HSE06 hybrid DFT predicts that Pb4HfTi3O12 (I4mm) has a volume of the unit cell of 544.0 Å³, a number of formula units Z of 2 and a volume per atom of 13.60 Å³. PET-OMAD-S (machine-learned potential) gives GaCuSSe (Ama2) a unit cell volume of 635.5 Å³ and a number of formula units Z of 8. MACE-MPA-0 (machine-learned potential) predicts that AlSc6LuN8 (Pmm2) has a unit cell volume (Z = 1) of 182.5 Å³. r2SCAN+rVV10 gives IrSnS4 (C2/m) a cell volume V of 482.2 Å³ and a number of atoms in the cell of 24.